First-principles data

When CdMg5S5Se [P3m1] is calculated with PET-OMAD-S (machine-learned potential), the E_form is -1.3 eV per atom.
When NaYLuF7 [Amm2] is calculated with r2SCAN, the lowest Γ-point phonon frequency excluding acoustic modes (imaginary reported as negative) is -101.0 cm⁻¹, the average high-frequency dielectric constant is 2.020 and the directionally averaged long-wavelength refractive index is 1.421.
We ran r²SCAN with HSE06's shift on amorphous Zn51In37Ge12 oxide (remark: a learned potential made the glass) and found that its n(633 nm) is 2.059.
When monoclinic AuF [#11] is calculated with HSE06+SOC, the intrinsic S at 300 K is 229 μV/K, the intrinsic S at 600 K is 141 μV/K and the intrinsic S at 900 K is 109 μV/K.
When glassy Ga₂O₃-In₂O₃-ZnO (36.1 mol% ZnO and 25.4 mol% In₂O₃, balance Ga₂O₃) is calculated with r²SCAN+rVV10 (remark: a learned potential made the glass), the mass density is 5.814 g/cm^3, the Young's modulus of elasticity is 100.091 GPa, the average number of nearest neighbors per cation is 4.785, the bond length averaged over all bonds is 2.003 Å and the formation energy per atom (E_form) is -1.844 eV per atom.
When LaMnCo8Si4 [I4/mcm] (double counting: fixed, bands: pbesol, kelvin: 600) is calculated with PBEsol+DMFT at 600 K with a fixed double counting, paramagnetic, the DMFT spectral gap in the paramagnetic state is 0.0 eV, the DMFT mass enhancement is 1.95, the DMFT-calculated electronic heat capacity coefficient per f.u. is 117.2 mJ/(mol K²), the long-lived local magnetic moment (DMFT) is 1.53 Bohr magnetons and the DMFT local moment μ_loc (instantaneous) is 2.42 Bohr magnetons.
When Mg2In3Ga4 [P-1] is calculated with r2SCAN, the In 5s partial density of states at the Fermi level per eV per In atom is 0.12, the In 5p partial density of states at the Fermi level per eV per In atom is 0.31, the Ga 4s partial density of states at the Fermi level per eV per Ga atom is 0.096 and the Ga 4p partial density of states at the Fermi level per eV per Ga atom is 0.31.
When hexagonal CoCuIn₂ [#191] is calculated with r2SCAN, the a-axis lattice constant is 5.251 Å and the c lattice constant is 9.014 Å.
When rhombohedral Gd₃BiO₆ [#148] is calculated with r2SCAN, the largest atomic magnetic moment is 6.86 Bohr magnetons, the saturation magnetisation μ_0M_s is 0.00 T and the energy by which FM order is favored over the best competing order is -4 meV per magnetic atom.
We ran r2SCAN on Cu3P11 [Cm] and found that its strongest IR peak position is 244 cm⁻¹, its absolute infrared intensity of the most intense band is 79.2 km/mol, its ΣI_IR is 424 km/mol and its maximum polar LO phonon wavenumber is 498 cm⁻¹.
When Pt7In [Fm-3m] is calculated with PBEsol, the E_form is -0.2 eV per atom.
We ran r²SCAN+U on the (001) facet of monoclinic Y₃VO₅(OH)₃ [#11] (terminated by 2 O over 3 H) and found that its surface energy γ is 0.8 J/m2.
When monoclinic Rh₅CuIn₆ [#10] is calculated with r2SCAN, the resistivity × MFP, worst axis is 21.5 ×10⁻¹⁶ Ω m².
When a film of P6₃mc GaN(112̄0) on Fm3̄m CaO(100) is calculated with r²SCAN+rVV10 with HSE06 band edges, the VBM of the film relative to the substrate is 0.667 eV and the CBM of the film relative to the substrate is -1.44 eV. As measured, the interface of GaN with CaO has a valence band offset of 1 eV (GaN's edge is the higher, film, XPS) and a conduction band offset of 2.5 eV (CaO's edge is the higher, film, XPS).
When tetragonal PtAlTeO₆ [#102] is calculated with r2SCAN, the ρ is 7.55 g/cm^3.
When orthorhombic BiCoSe [#31] is calculated with r2SCAN (remark: metallic, and in good metals electrons carry most of the heat), the bulk-to-shear modulus ratio is 1.43, the speed of sound (longitudinal) is 4.09 km s⁻¹, the transverse sound velocity is 2.46 km s⁻¹, the mean sound velocity v_m is 2.72 km s⁻¹, the Θ_D is 298 K and the minimum lattice thermal conductivity κ_min is 0.68 W/mK.
We ran r2SCAN on orthorhombic Mg₂Cu₂Zn [#71] and found that its λ_dip (reflectance) is 510 nm and its minimum reflectance of the dip is 66 %.
We ran PBEsol on cubic V₆RhPd [#200] and found that its V/N is 13 Å^3/atom.
When monoclinic La₈Sn₃Bi₃ [#5] is calculated with r²SCAN+rVV10, the total magnetic moment per atom is 0.2 μB per atom.
When Ir-193 Moessbauer spectrometry of tetragonal Li₂Ti₂RhIrGa₂ [#115] is calculated with r2SCAN, the Ir isomer shift δ (vs. Ir metal) is 1.30 mm/s.
When monoclinic K₂NaNpO₄ [#10] is calculated with r2SCAN, the hole effective mass along [010] is 6.3 m0.
When hexagonal SrIrAl₉ [#194] is calculated with r2SCAN, the E_form is -0.4 eV per atom.
When Nd3WO6(BO3) [P63] (at 600 K) is calculated with r2SCAN, the median free path ℓ of the phonons that carry heat is 13 nm, the median speed of heat-carrying phonons is 2.7 km s⁻¹ and the median relaxation time τ of the heat carriers is 4.4 ps.
When hexagonal Sr₂ZnSn₃ [#194] is calculated with PBEsol+SOC, the unscreened plasma energy ħω_pl is 1.5 eV, the root-mean-square Fermi velocity is 0.43 ×10⁶ m/s, the density of states at the Fermi level for both spins is 0.14 per eV per atom, the electron–phonon coupling constant λ is 0.17, the λ_tr is 0.17 and the median phonon energy weighted by α_tr²F(ω)/ω is 8.7 meV.